Computed values

RbGeH3 [P2_1/m] was studied in DFT (PBEsol), where its mean electron mass equals 0.77 electron masses.
Within r2SCAN meta-GGA, AgHg(CO3)2 [C2/c] is found to have a mean electron mass of 5.60 electron masses.
LaYCu2O2Te2 [P4mm] was studied in r2SCAN meta-GGA, where its mean electron mass equals 1.10 electron masses.
La2ScSbO7 [Imma] was studied in r2SCAN meta-GGA, where its mean electron mass equals 0.64 electron masses.
Within DFT-LDA, Ba4CaF10 [I4/m] is found to have a mean electron mass of 0.49 electron masses.
C10H24GaN3 [P-1] was studied in r2SCAN+rVV10, where its mean electron mass equals 1.60 electron masses.
Within DFT-LDA, CsAlS2 [C2/c] (-1.5% uniaxial strain along [010]) is found to have a mean electron mass of 0.31 electron masses.
KNiH9C2O10 [P-1] was studied in r2SCAN+U, where its mean electron mass equals 15.00 electron masses.